DFT results

We ran a learned potential, Reuss's bound at 300 K, on a structure that the potential relaxed and DFT didn't on paolovite (Pd2Sn) and found that its Reuss bulk modulus at 300 K by a learned potential is 149.8 GPa.
We ran a learned potential, Reuss's bound at 300 K, on a structure that the potential relaxed and DFT didn't on Ni3CoO4 (space group R-3m, No. 166) and found that its Reuss bulk modulus at 300 K by a learned potential is 200 GPa.
We ran a learned potential, Reuss's bound at 300 K, on a structure that the potential relaxed and DFT didn't on CuAl2SiP4 (space group I-42m, No. 121) and found that its Reuss bulk modulus at 300 K by a learned potential is 96.2 GPa.
When NaHfZr2N4 (space group Cmmm, No. 65) is calculated with a learned potential, Reuss's bound at 300 K, on a structure that the potential relaxed and DFT didn't, the Reuss bulk modulus at 300 K by a learned potential is 208.6 GPa.
We ran a learned potential, Reuss's bound at 300 K, on a structure that the potential relaxed and DFT didn't on Zr3Nb2AlSn3 (space group P6_3/mcm, No. 193) and found that its Reuss bulk modulus at 300 K by a learned potential is 129.7 GPa.
We ran a learned potential, Reuss's bound at 300 K, on a structure that the potential relaxed and DFT didn't on anti-Th3P4-type La4Bi3 and found that its Reuss bulk modulus at 300 K by a learned potential is 56.2 GPa.
When LiCu2Zn2Al (space group P-3m1) is calculated with PET-OMAD, Reuss's bound at 300 K, on a structure that the potential relaxed and DFT didn't, the Reuss bulk modulus at 300 K by a learned potential is 82.8 GPa.
When WSiSb (space group C2/m, No. 12) is calculated with PET-OMAD, Reuss's bound at 300 K (on a structure that the potential relaxed and DFT didn't), the Reuss bulk modulus at 300 K by a learned potential is 131 GPa.
When La4Pb3 (space group I-43d) is calculated with a learned potential, Reuss's bound at 300 K, on a structure that the potential relaxed and DFT didn't, the Reuss bulk modulus at 300 K by a learned potential is 50.8 GPa.
When CeTi2O6 (space group C2/m, No. 12) is calculated with a learned potential, Reuss's bound at 300 K, on a structure that the potential relaxed and DFT didn't, the Reuss bulk modulus at 300 K by a learned potential is 159.9 GPa.
We ran a learned potential, Reuss's bound at 300 K, on a structure that the potential relaxed and DFT didn't on LaB2C4 (space group Cmmm, No. 65) and found that its Reuss bulk modulus at 300 K by a learned potential is 127.1 GPa.
When AlRhTa2O8 (space group Imm2, No. 44) is calculated with a learned potential, Reuss's bound at 300 K, on a structure that the potential relaxed and DFT didn't, the Reuss bulk modulus at 300 K by a learned potential is 238.8 GPa.
We ran a learned potential, Reuss's bound at 300 K, on a structure that the potential relaxed and DFT didn't on LaPd4Ge12 (space group Im-3, No. 204) and found that its Reuss bulk modulus at 300 K by a learned potential is 104.7 GPa.
When CaNdAlO4 (space group I4mm, No. 107) is calculated with PET-OMat, Reuss's bound at 300 K (on a structure that the potential relaxed and DFT didn't), the Reuss bulk modulus at 300 K by a learned potential is 152 GPa.
When GdRh3B2 (space group P6/mmm) is calculated with a learned potential, Reuss's bound at 300 K, on a structure that the potential relaxed and DFT didn't, the Reuss bulk modulus at 300 K by a learned potential is 213.3 GPa.
We ran PET-OMAD, Reuss's bound at 300 K (on a structure that the potential relaxed and DFT didn't) on NbIrGe (space group F-43m) and found that its Reuss bulk modulus at 300 K by a learned potential is 181 GPa.
When HoMgIn (space group P-62m, No. 189) is calculated with a learned potential, Reuss's bound at 300 K, on a structure that the potential relaxed and DFT didn't, the Reuss bulk modulus at 300 K by a learned potential is 57.2 GPa.
We ran a learned potential, Reuss's bound at 300 K, on a structure that the potential relaxed and DFT didn't on Cs2Nb3Sn5Br (space group R-3m) and found that its Reuss bulk modulus at 300 K by a learned potential is 14.2 GPa.
We ran a learned potential, Reuss's bound at 300 K, on a structure that the potential relaxed and DFT didn't on NiIn (space group Pm-3m, No. 221) and found that its Reuss bulk modulus at 300 K by a learned potential is 123.8 GPa.